DFT results

Formula; Symmetry; Theory; Remark; Result
HP-Bi₂O₃; P31c, #159; DFT-r2SCAN; -; unit cell volume (Z = 4) 321.0 Å³
RbNbO3; R3m; SevenNet-0+D3(BJ) (machine-learned potential); -; "unit cell volume (hexagonal axes) 208.5 Å³; number of atoms in the cell 15"
Nb₂AsP; Cm, #8; PET-OMAD-S (machine-learned potential); -; "unit cell volume 393.3 Å³; number of formula units Z 6"
MgLaRhSi2; F222; HSE03; -; "unit cell volume 373.7 Å³; number of atoms in the cell 20"
2H-GaSb; -; PET-OMat-S (machine-learned potential); -; "unit cell volume 120.1 Å³; number of atoms in the cell 4"
rutile VO₂; P4₂/mnm, #136; AM05; -; "unit cell volume 57.79 Å³; number of atoms in the cell 6; volume per atom 9.632 Å³"
PtCo₂Pd; P4mm, #99; DFT-PBEsol; -; "unit cell volume 51.04 Å³; number of formula units Z 1"
Ni₂GaSi; P4/mmm, #123; DFT-PBEsol; -; unit cell volume (Z = 1) 45.66 Å³
Zr₆C₃ON₂; C2/m, #12; DFT-r2SCAN; -; "unit cell volume (24 atoms) 302.2 Å³; volume per atom 12.59 Å³"
Al3B3As4Sb2; P3m1; DFT-r2SCAN; -; "unit cell volume 239.8 Å³; number of atoms in the cell 12"
ScIr₂Co; C2/m, #12; DFT-PBEsol; -; "unit cell volume 111.3 Å³; number of atoms in the cell 8"
Sn₄SeTe₃; C2/m, #12; DFT-r2SCAN; -; unit cell volume (16 atoms) 495.5 Å³
LiAgB₂C₂; P-3m1, #164; PET-OMat-S (machine-learned potential); -; "unit cell volume 53.27 Å³; number of formula units Z 1; volume per atom 8.878 Å³"
GdN; Fm-3m, #225; B3LYP; -; unit cell volume (Z = 4) 126.8 Å³
RuCo₂Si₆; P-3m1, #164; PET-OMat-S (machine-learned potential); -; "unit cell volume (9 atoms) 122.7 Å³; volume per atom 13.63 Å³"
InTe; C2/m, #12; PBE+D3; doubtful: it relaxed to a cell whose proportions differ from the given one's by over 8%; "unit cell volume 266.1 Å³; number of atoms in the cell 8; volume per atom 33.27 Å³"